Computed values

formula & space group & system & theory & result \\
\hline
monoclinic Ba7Sc7F34 & C2/m & - & HSE & max abs(m) in Sc atomic spheres 0.49 μ_B \\
orthorhombic Ca2Ni7P4 & Pmn2_1 & - & r²SCAN & theoretical Eg 0.00 eV \\
trigonal Ga2BAs2Sb & P3m1 & - & PET-OMAD-S (machine-learned potential) & bulk elastic modulus 73 GPa \\
tetragonal Bi2OS2 & P4/nmm & - & PBEsol, with HSE06's band energies & acoustic phonon contribution to electron resistivity (to the nearest 5%) 5 %; electron transport lifetime τtr 28 fs; electron mobility μe along the most favorable axis, from full electron–phonon matrix elements 450 cm²/(V s); abs(S) at ne = 10¹⁸ cm⁻³ (same model) 430 μV K⁻¹; electron density-of-states effective mass (HSE06) 1.10 m0; μn (basal plane) 450 cm²/(V s) \\
Y3AlVS7 & P63 & - & r²SCAN & average electron effective mass 2.00 m0 \\
trigonal CuRhF6 & P-31c & - & r²SCAN & ΔEf -1.78 eV atom⁻¹ \\
tetragonal MgZnS2 & I-42d & external pressure of 2 GPa & DD-r2SCANH & theoretical Eg 4.93 eV \\
monoclinic Zr2PdGa3 & Cm & - & r²SCAN & average interband contribution to Im(ε) in the 800–2500 nm range 33 \\
YFeNiGe2 & I-4m2 & - & r²SCAN & main component Vzz of the EFG tensor at Y -2.71 ×10²¹ V/m²; EFG asymmetry parameter η at the Y site 0.04; main component Vzz of the EFG tensor at Fe 1.93 ×10²¹ V/m²; EFG asymmetry parameter η at the Fe site 0.11; main component Vzz of the EFG tensor at Ni 0.80 ×10²¹ V/m²; EFG asymmetry parameter η at the Ni site 0.21 \\
monoclinic BaSn2O2(OH)2 & P2_1/m & (001) face, terminated by Sn over Sn and H, from the bulk band edges & HSE & surface electron affinity χ 2.95 eV \\
Mg2Pt9Cu & P4/mmm & - & r²SCAN & mean Mg Bader volume 4.9 Å3; mean Pt Bader volume 17.7 Å3; mean Cu Bader volume 10.0 Å3 \\
VNi3Pt4 & I4/mmm & - & r²SCAN & DOS at EF with SOC 1.19 per eV per atom; cohesive energy including spin-orbit coupling 5.16 eV atom⁻¹ \\
rhombohedral BiInO3 & R-3 & - & HSE & theoretical Eg 2.85 eV \\
orthorhombic BaLaAuSe2S & Cmcm & - & r2SCAN+rVV10 & elastic stiffness constant C11 103 GPa; elastic stiffness constant C12 37.8 GPa; elastic stiffness constant C13 26.1 GPa; elastic stiffness constant C22 72.2 GPa; elastic stiffness constant C23 37.4 GPa; elastic stiffness constant C33 102 GPa \\
CuPdO2 & Pmna & - & r²SCAN & spin-wave velocity along the slowest direction 24 km/s \\
Mo2NiIr & Pmm2 & - & r²SCAN & magnitude of ms(Ni) with SOC 0.14 μ_B; total spin moment (SOC included) 0.13 μB per formula unit \\